First-principles data

compound, space group, theory, result
PdZnAl3, Cmce, r2SCAN, unit-cell volume (40 atoms) 636.8 Å³
Mg3ZnTe4, P-43m, PBEsol, unit cell volume (8 atoms) 255.7 Å³